First-principles data

r²SCAN predicts that Y2CuGa2 (P4/mbm) has a spectral width of the hyperbolic regime of 0.00 eV and an avg. Im ε_inter for λ from 800 to 2500 nm of 34. r²SCAN gives Au2Zn2Sn (P4/mbm) a spectral width of the hyperbolic regime of 0.00 eV and an avg. Im ε_inter for λ from 800 to 2500 nm of 64. r²SCAN gives Mg8RhAg2 (C2/m) a spectral width of the hyperbolic regime of 0.00 eV and an avg. Im ε_inter for λ from 800 to 2500 nm of 40. r²SCAN predicts that Mg4Ga5Al2 (P2/m) has a spectral width of the hyperbolic regime of 0.00 eV and an avg. Im ε_inter for λ from 800 to 2500 nm of 73. r²SCAN predicts that La3Cu2Zn (Cmmm) has a spectral width of the hyperbolic regime of 0.00 eV and an avg. Im ε_inter for λ from 800 to 2500 nm of 29. r²SCAN predicts that BaAgGa2 (R-3m) has a spectral width of the hyperbolic regime of 0.00 eV and an avg. Im ε_inter for λ from 800 to 2500 nm of 22. r²SCAN predicts that CaAuIn3 (P21/m) has a spectral width of the hyperbolic regime of 0.00 eV and an avg. Im ε_inter for λ from 800 to 2500 nm of 45. r²SCAN gives Ca2NiRuSi2 (P-4m2) a spectral width of the hyperbolic regime of 0.00 eV and an avg. Im ε_inter for λ from 800 to 2500 nm of 23. r²SCAN predicts that rhombohedral Li5Tl2 (R-3m, rhombohedral) has a spectral width of the hyperbolic regime of 0.00 eV and an avg. Im ε_inter for λ from 800 to 2500 nm of 25. r²SCAN gives hexagonal ScZr11 (P6/mmm, hexagonal) a spectral width of the hyperbolic regime of 0.00 eV and an avg. Im ε_inter for λ from 800 to 2500 nm of 54. r²SCAN gives orthorhombic TiNiZn (Cmcm, orthorhombic) a spectral width of the hyperbolic regime of 0.00 eV and an avg. Im ε_inter for λ from 800 to 2500 nm of 44. r²SCAN gives Sr2PtIn6 (P-3m1) a spectral width of the hyperbolic regime of 0.00 eV and an avg. Im ε_inter for λ from 800 to 2500 nm of 51.